r2SCAN meta-GGA run on Ca₂FeAuN (space group P4/mmm) finished: 450 nm reflectance = 45 %, 550 nm reflectance = 51 %, 633 nm reflectance = 42 %, 650 nm reflectance = 41 %
r2SCAN meta-GGA run on Hf₂IrGe₂ (space group C2/m) finished: 450 nm reflectance = 50 %, 550 nm reflectance = 50 %, 633 nm reflectance = 50 %, 650 nm reflectance = 50 %
r2SCAN meta-GGA run on MgRuP (space group Pnma) finished: 450 nm reflectance = 44 %, 550 nm reflectance = 42 %, 633 nm reflectance = 45 %, 650 nm reflectance = 45 %
r2SCAN+U run on Mg3Cr3O8 (space group R-3m) finished: 450 nm reflectance = 13 %, 550 nm reflectance = 11 %, 633 nm reflectance = 11 %, 650 nm reflectance = 11 %
r2SCAN meta-GGA run on LiFeP (space group P4/nmm) finished: 450 nm reflectance = 45 %, 550 nm reflectance = 45 %, 633 nm reflectance = 44 %, 650 nm reflectance = 45 %
r2SCAN meta-GGA run on La₃Pd₂Al₉ (space group Immm) finished: 450 nm reflectance = 57 %, 550 nm reflectance = 58 %, 633 nm reflectance = 61 %, 650 nm reflectance = 61 %
r2SCAN meta-GGA run on Y₃CuIn₃Ge₂ (space group P6̄2m) finished: 450 nm reflectance = 56 %, 550 nm reflectance = 51 %, 633 nm reflectance = 51 %, 650 nm reflectance = 52 %
r2SCAN meta-GGA run on Ca2ZnGe3 (space group P63/mmc) finished: 450 nm reflectance = 50 %, 550 nm reflectance = 52 %, 633 nm reflectance = 50 %, 650 nm reflectance = 50 %
r2SCAN meta-GGA run on Ca₂Pt₄SnSi₃ (space group P4̄m2) finished: 450 nm reflectance = 48 %, 550 nm reflectance = 61 %, 633 nm reflectance = 65 %, 650 nm reflectance = 64 %
r2SCAN meta-GGA run on Ca₄MgAg₅ (space group P4/mmm) finished: 450 nm reflectance = 66 %, 550 nm reflectance = 75 %, 633 nm reflectance = 75 %, 650 nm reflectance = 75 %
r2SCAN meta-GGA run on Mg₃AgIn₁₂ (space group P4/mmm) finished: 450 nm reflectance = 89 %, 550 nm reflectance = 90 %, 633 nm reflectance = 89 %, 650 nm reflectance = 89 %
r2SCAN meta-GGA run on Ta₅AlSi₂ (space group I4/mcm) finished: 450 nm reflectance = 46 %, 550 nm reflectance = 50 %, 633 nm reflectance = 52 %, 650 nm reflectance = 52 %
r2SCAN meta-GGA run on Al₄Si (space group I4/m) finished: 450 nm reflectance = 89 %, 550 nm reflectance = 88 %, 633 nm reflectance = 87 %, 650 nm reflectance = 86 %
r2SCAN meta-GGA run on La2Pt4Ga3P (space group P-4m2) finished: 450 nm reflectance = 46 %, 550 nm reflectance = 45 %, 633 nm reflectance = 53 %, 650 nm reflectance = 56 %
r2SCAN meta-GGA run on PrPt4B (space group P6/mmm) finished: 450 nm reflectance = 55 %, 550 nm reflectance = 60 %, 633 nm reflectance = 61 %, 650 nm reflectance = 62 %
r2SCAN meta-GGA run on CaAu4ZnAl2 (space group R-3m) finished: 450 nm reflectance = 65 %, 550 nm reflectance = 69 %, 633 nm reflectance = 75 %, 650 nm reflectance = 76 %
r2SCAN meta-GGA run on Sc5GaAl4 (space group P4/mmm) finished: 450 nm reflectance = 56 %, 550 nm reflectance = 60 %, 633 nm reflectance = 61 %, 650 nm reflectance = 61 %
r2SCAN meta-GGA run on Mg₄IrAg₃ (space group P4/mmm) finished: 450 nm reflectance = 67 %, 550 nm reflectance = 67 %, 633 nm reflectance = 71 %, 650 nm reflectance = 72 %
r2SCAN meta-GGA run on Li₄MgGa (space group P6/mmm) finished: 450 nm reflectance = 53 %, 550 nm reflectance = 64 %, 633 nm reflectance = 70 %, 650 nm reflectance = 72 %
r2SCAN meta-GGA run on La₁₂Ni₆Al (space group Im3̄) finished: 450 nm reflectance = 53 %, 550 nm reflectance = 57 %, 633 nm reflectance = 60 %, 650 nm reflectance = 61 %
r2SCAN meta-GGA run on VRh₂Zn (space group P4/mmm) finished: 450 nm reflectance = 58 %, 550 nm reflectance = 61 %, 633 nm reflectance = 61 %, 650 nm reflectance = 61 %
r2SCAN meta-GGA run on SrAg₄Al₉ (space group I4/mcm) finished: 450 nm reflectance = 69 %, 550 nm reflectance = 71 %, 633 nm reflectance = 71 %, 650 nm reflectance = 71 %
r2SCAN meta-GGA run on UMo₁₃P₉ (space group P6̄m2) finished: 450 nm reflectance = 54 %, 550 nm reflectance = 53 %, 633 nm reflectance = 56 %, 650 nm reflectance = 57 %
r2SCAN meta-GGA run on LaAuZn (space group P6̄m2) finished: 450 nm reflectance = 48 %, 550 nm reflectance = 62 %, 633 nm reflectance = 69 %, 650 nm reflectance = 70 %